Simulation summary

Q: What does r²SCAN+rVV10 give for F₃Mn₂NiO₉P₃ (P3̄m1)?
A: The ρ is 3.64 g cm⁻³, the energy relative to competing phases is 26 meV atom⁻¹ and the atomisation energy per atom is 5.18 eV per atom.

Q: What does r2SCAN give for Sb₄Sr₇ (C2/m)?
A: The ρ is 4.27 g cm⁻³, the energy relative to competing phases is 112 meV atom⁻¹, the atomisation energy per atom is 3.14 eV per atom and the DOS at EF is 0.09 per eV per atom.